Computed values

Crystal; Symmetry; Theory; Result
La2Pd2Si3; Cmcm; r²SCAN; volume of the unit cell (28 atoms) 564.8 Å³
CGeSZn; Pmm2; rev-vdW-DF2; volume of the unit cell (Z = 1) 63.21 Å³
AgIrMoW; Pmm2; GGA-PBE; volume of the unit cell (4 atoms) 62.35 Å³
N2WZr; Pmm2; LDA; "volume of the unit cell 42.88 Å³; number of formula units Z 1"
B2 AuCd; Pm-3m; AM05; "volume of the unit cell 36.60 Å³; number of formula units Z 1"
CrAl3; I4/mmm; r²SCAN; "volume of the unit cell 117.6 Å³; number of formula units Z 2"
HfSnTi; P-62m; MACE-MPA-0 (machine-learned potential); volume of the unit cell (9 atoms) 183.5 Å³
As2Fe2Na; I4/mmm; GGA-PBE; volume of the unit cell (10 atoms) 178.8 Å³